Calculated properties

With r2SCAN, we obtain for RbMnF<sub>4</sub> (P2<sub>1</sub>/c) a V/N of 15.3 Å3/atom.
Calculations on Nb2Se3S (P3m1) with LDA yield a mass density of 6.23 g/cc and a DOS at E<sub>F</sub> of 1.00 per eV per atom.
Calculations on TiBe<sub>2</sub> (Fd-3m) (compare: elements) with LDA yield a LDA equilibrium volume of 10.44 Å3/atom, a LDA formation energy of -0.161 eV per atom and a maximum atomic moment m<sub>max</sub> within the LDA of 0.58 μ_B.
Calculations on MgMn2Bi2 (P-3m1) with r2SCAN, averaged at 300 K yield an average effective mass of holes of 0.48 mₑ.
Calculations on AgIr<sub>2</sub>S<sub>4</sub> (Fd-3m) with r2SCAN yield a net spin moment of 0.00 μB/atom.
With r2SCAN, we obtain for YIrPtSi<sub>2</sub> (P4/nmm) a V/N of 16.8 Å3/atom.
With r2SCAN, we obtain for U<sub>2</sub>Ta<sub>6</sub>N<sub>9</sub> (C2/m) a highest magnetic moment on any atom of 1.27 μ_B, a saturation magnetisation μ_0M_s of 0.18 T and a magnitude of the spin polarization at the Fermi level of 88 %.
Calculations on KCrCl<sub>3</sub> (Cc) with r2SCAN+U yield a mass density of 2.57 g/cc and a decomposition energy ΔE<sub>d</sub> (compound minus competing phases) of -2 meV per atom.
Calculations on LaAl<sub>3</sub>Br<sub>12</sub> (P3<sub>1</sub>21) with r2SCAN+rVV10 yield a V/N of 35.4 Å3/atom.
With r2SCAN+rVV10, we obtain for MgNi<sub>2</sub>F<sub>6</sub> (P4<sub>2</sub>/mnm) a net spin moment of 0.00 μB/atom.
With HSE03, we obtain for KLaTi2O6 (P4/mmm) a calculated E<sub>g</sub>^dir of 3.261 eV.
With r2SCAN+rVV10, we obtain for K<sub>3</sub>HgI<sub>5</sub> (Cmc2<sub>1</sub>) a calculated minimum direct band gap of 2.55 eV.